Task: estimate the GGA-PBEsol result for NaAgZnSnS4 in I-4.
Answer: volume 23 Å³ per atom

Task: estimate the r²SCAN result for intermetallic LaRu3Ga2 in P6/mmm, hexagonal.
Answer: absorption of a small sphere in water (400 to 700 nm) 19 μm²/μm³ and absorption of a small sphere in water (700 to 1350 nm) 4.3 μm²/μm³

Task: estimate the r2SCAN with spin–orbit coupling result for free holes in WZ GaAs (remark: The undoped crystal's own electrons and holes change the coefficient by 10 μV/K or more up to 10¹⁸ per cm³ at 900 K, and the second set's often at heavier doping and lower temperature too. Those values hang on the gap, and on giving electrons and holes the same relaxation time. r2SCAN usually makes a gap too narrow. HSE06 gives these bands a gap of 1.23 eV).
Answer: highest power factor over relaxation time (with a coefficient of at least 100 microvolt per K, 300 K) 3.8 ×10¹⁰ W/(m K² s), highest power factor over relaxation time (with a coefficient of at least 100 microvolt per K, 600 K) 13 ×10¹⁰ W/(m K² s) and highest power factor over relaxation time (with a coefficient of at least 100 microvolt per K, 900 K) 32 ×10¹⁰ W/(m K² s)

Q: What does r2SCAN+rVV10 give for As17Ge10Te73 glass (remark: a learned potential made the glass)?
A: The density is 5.490 g/cm³, the Young's modulus is 19.797 GPa, the mean coordination is 2.480, the mean bond length is 2.702 Å and the formation energy is 0.096 eV/atom.

Task: estimate the r2SCAN+rVV10 result for Sr2CuO2I2 in I4/mmm, tetragonal (for T = 600 K).
Answer: lattice thermal conductivity 1.6 W/(m K), isotopically pure lattice thermal conductivity 1.6 W/(m K), lattice thermal conductivity in 100 nm grains 1.3 W/(m K), lattice thermal diffusivity 0.92 mm²/s, isochoric heat capacity 1.77 MJ/(m³ K) and heat capacity weighted anharmonic linewidth percent of frequency 6.8

Q: What does HSE06 give for BaMn2PBi in I4mm, tetragonal (remark: not the ground state)?
A: The calculated band gap is 0.0 eV.

Task: estimate the r2SCAN+U result for Na2UO2(BO3) in Cmcm (remark: without LO-TO splitting).
Answer: highest zone-center phonon 1317 cm⁻¹

Task: estimate the LDA result for SnPbSi2O8 in P2/m, monoclinic.
Answer: calculated smallest direct gap 1.168 eV

Q: What does r2SCAN+rVV10 with HSE06 band edges give for As on Se's site in Sb4(P2Se6)3 in P21/c (site 4e at 0.16 0.65 0.11, in the growth that favours it most)?
A: The formation energy with Fermi level in mid gap is 0.57 eV.

Q: What does r²SCAN give for Cs2Ca2TeO6 in C2/m?
A: The bulk modulus is 62 GPa.

When BaCoF4 (phase not stated) is measured, the ordered moment is 3.4 μB (for Co, 4.7 K, neutron diffraction).
Q: What does r2SCAN+U give for barium cobalt fluoride (BaCoF4) in Cc, monoclinic?
A: The largest spin moment within a sphere is 2.61 μB and the best other order less best altermagnet is -13 meV per magnetic atom.

Task: estimate the r²SCAN result for cesium rubidium ruthenium fluoride (CsRb2RuF6) in Pmmn, orthorhombic.
Answer: volume 22 Å³ per atom

Q: What does r2SCAN with spin–orbit coupling give for n-type conduction in YAsS in Pnma, orthorhombic (remark: The undoped crystal's own electrons and holes change the coefficient by 10 μV/K or more up to 10¹⁹ per cm³ at 300 K, up to 10²⁰ at 600 K and up to 10²⁰ at 900 K, and the second set's often at heavier doping and lower temperature too. Those values hang on the gap, and on giving electrons and holes the same relaxation time. r2SCAN usually makes a gap too narrow)?
A: The highest power factor over relaxation time (300 K) is 46 ×10¹⁰ W/(m K² s), the highest power factor over relaxation time (600 K) is 75 ×10¹⁰ W/(m K² s) and the highest power factor over relaxation time (900 K) is 110 ×10¹⁰ W/(m K² s).

Q: What does r2SCAN+U give for K4MnO4 in P-1?
A: The effective density of valence states at 300 K is 6.3e+20 per cm³, the distance to the next valence band of its spin is 0.01 eV and the distance to the valence top of the other spin is 1.59 eV.

Q: What does GFN1-xTB (tight binding) give for cobalt silicide (CoSi2) in I4/mcm, tetragonal (at p = 3 GPa)?
A: The lowest optical phonon at the zone centre (negative if imaginary) is 84.76 cm⁻¹.

Task: estimate the r2SCAN with spin–orbit coupling result for tantalum vanadium molybdenum selenide (Ta3VMoSe10) in R3m, rhombohedral.
Answer: magnetic anisotropy constant -7.69 MJ/m³ and magnetic anisotropy energy -3.9 meV per magnetic atom

Task: estimate the r²SCAN result for lanthanum lead antimonide (La5Pb3Sb) in P63/mcm, hexagonal.
Answer: absorption of a small sphere in water (400 to 700 nm) 15 μm²/μm³ and absorption of a small sphere in water (700 to 1350 nm) 5.7 μm²/μm³

Q: What does r²SCAN give for lithium zirconium fluoride (Li3Zr4F19) in P-1, triclinic?
A: The r2SCAN gap without the coupling is 6.59 eV.

Task: estimate the r2SCAN with HSE06 band edges result for Sb-site Te in CaSb10O10S6 in C2/c, monoclinic (Wyck. 8f, x/a = 0.23, y/b = 0.41, z/c = 0.13) (remark: The perfect crystal gains by a distortion that a defect or a carrier set off in another calculation, so it is probably unstable at 0 K, and these numbers are for the undistorted form).
Answer: zero phonon line (hole capture at charge 0) 1.31 eV, relaxation energy (hole capture at charge 0) 0.97 eV, mean phonon energy (hole capture at charge 0) 15 meV, lower bound on the Huang Rhys factor (hole capture at charge 0) 66.7 and classical barrier to nonradiative capture (hole capture at charge 0) 0.03 eV

Task: estimate the r²SCAN result for intermetallic Ti5Mn4Ru in P4/mmm, tetragonal.
Answer: wavelength (dip in reflectance) 480 nm and reflectance (dip in reflectance) 47 %

Task: estimate the HSE06 result for potassium scandium neptunium oxide (K4ScNp3O12) in Im-3m, cubic.
Answer: calculated band gap 2.5 eV

Q: What does r²SCAN give for Nb2O5-TiO2 glass (37 mol% Nb2O5, balance TiO2) (remark: a learned potential made the glass)?
A: The static dielectric constant is 25.892.

Q: What does HISS+SOC give for SrYZn in P4/nmm?
A: The density of states within about 0.2 eV of the Fermi level is 0.824 states/eV per atom.

Task: estimate the r²SCAN result for KSi in I41/acd.
Answer: mean Bader basin volume (K) 23.8 Å³ and mean Bader basin volume (Si) 36.4 Å³